First-principles data

At the DFT (r2SCAN) level, RbTi2(PO4)3 (space group R-3c) (at 600 K) shows a 50% thermal conductivity accumulation frequency of 157 1/cm and a 90% thermal conductivity accumulation frequency of 411 1/cm.

According to DFT (r2SCAN), Rb2Zr3OF12 (space group R-3m) (calculated at 300 K) has a 50% thermal conductivity accumulation frequency of 67 1/cm and a 90% thermal conductivity accumulation frequency of 203 1/cm.

According to r2SCAN+U, PbFe3(PO4)(SO4)(OH)6 (space group R3m) (at 300 K) has a 50% thermal conductivity accumulation frequency of 82 1/cm and a 90% thermal conductivity accumulation frequency of 275 1/cm.

According to r2SCAN+rVV10, aluminum monoselenide (space group P-6m2) (calculated at 300 K) has a 50% thermal conductivity accumulation frequency of 66 1/cm and a 90% thermal conductivity accumulation frequency of 113 1/cm.

According to r2SCAN+rVV10, BaAu2GeS4 (space group I222) (calculated at 600 K) has a 50% thermal conductivity accumulation frequency of 27 1/cm and a 90% thermal conductivity accumulation frequency of 69 1/cm.

At the DFT (r2SCAN) level, LiNbO3-type lithium tantalate (calculated at 600 K) shows a 50% thermal conductivity accumulation frequency of 81 1/cm and a 90% thermal conductivity accumulation frequency of 238 1/cm.

At the r2SCAN+U level, MgCoSiO4 (space group Pnma) (at 300 K) shows a 50% thermal conductivity accumulation frequency of 89 1/cm and a 90% thermal conductivity accumulation frequency of 228 1/cm.

According to DFT (r2SCAN), Mn2P2S7 (space group C2) (at 300 K) has a 50% thermal conductivity accumulation frequency of 34 1/cm and a 90% thermal conductivity accumulation frequency of 72 1/cm.

At the DFT (r2SCAN) level, K2BaTa2O7 (space group I4/mmm) (calculated at 300 K) shows a 50% thermal conductivity accumulation frequency of 83 1/cm and a 90% thermal conductivity accumulation frequency of 297 1/cm.

At the DFT (r2SCAN) level, SrMg2Al2N4 (space group Cm) (calculated at 600 K) shows a 50% thermal conductivity accumulation frequency of 102 1/cm and a 90% thermal conductivity accumulation frequency of 398 1/cm.

At the DFT (r2SCAN) level, Mg2ZnRuO6 (space group R3) (calculated at 300 K) shows a 50% thermal conductivity accumulation frequency of 63 1/cm and a 90% thermal conductivity accumulation frequency of 174 1/cm.

According to r2SCAN+U, groatite (NaCaMn2(HPO4)2(PO4)) (calculated at 300 K) has a 50% thermal conductivity accumulation frequency of 61 1/cm and a 90% thermal conductivity accumulation frequency of 181 1/cm.

According to r2SCAN+U, NiTi2O5 (space group Cmcm) (at 300 K) has a 50% thermal conductivity accumulation frequency of 69 1/cm and a 90% thermal conductivity accumulation frequency of 232 1/cm.

At the DFT (r2SCAN) level, YMoN3 (space group Pmc21) (at 600 K) shows a 50% thermal conductivity accumulation frequency of 81 1/cm and a 90% thermal conductivity accumulation frequency of 383 1/cm.

At the DFT (r2SCAN) level, niobium phosphide (space group I4_1md) (calculated at 600 K) shows a 50% thermal conductivity accumulation frequency of 108 1/cm and a 90% thermal conductivity accumulation frequency of 202 1/cm.

According to DFT (r2SCAN), CuAl3Se5 (space group P1) (calculated at 300 K) has a 50% thermal conductivity accumulation frequency of 32 1/cm and a 90% thermal conductivity accumulation frequency of 59 1/cm.

At the DFT (r2SCAN) level, wurtzite aluminium phosphide (calculated at 300 K) shows a 50% thermal conductivity accumulation frequency of 107 1/cm and a 90% thermal conductivity accumulation frequency of 200 1/cm.

According to DFT (r2SCAN), CsC10 (space group Im-3) (calculated at 600 K) has a 50% thermal conductivity accumulation frequency of 39 1/cm and a 90% thermal conductivity accumulation frequency of 75 1/cm.

According to DFT (r2SCAN), Zr2Ru3Sb2 (space group R3m) (calculated at 600 K) has a 50% thermal conductivity accumulation frequency of 89 1/cm and a 90% thermal conductivity accumulation frequency of 173 1/cm.

At the DFT (r2SCAN) level, Gd2HfO5 (space group C2/c) (calculated at 600 K) shows a 50% thermal conductivity accumulation frequency of 67 1/cm and a 90% thermal conductivity accumulation frequency of 337 1/cm.

At the DFT (r2SCAN) level, CaHfV2O8 (space group I-4m2) (calculated at 600 K) shows a 50% thermal conductivity accumulation frequency of 73 1/cm and a 90% thermal conductivity accumulation frequency of 326 1/cm.

According to DFT (r2SCAN), Hf3Ni3As4 (space group I-43d) (at 300 K) has a 50% thermal conductivity accumulation frequency of 37 1/cm and a 90% thermal conductivity accumulation frequency of 119 1/cm.

At the r2SCAN+rVV10 level, hafnium disulphide (space group R-3m) (calculated at 600 K) shows a 50% thermal conductivity accumulation frequency of 60 1/cm and a 90% thermal conductivity accumulation frequency of 124 1/cm.

At the r2SCAN+rVV10 level, MnZrSe4 (space group C2/m) (calculated at 600 K) shows a 50% thermal conductivity accumulation frequency of 42 1/cm and a 90% thermal conductivity accumulation frequency of 103 1/cm.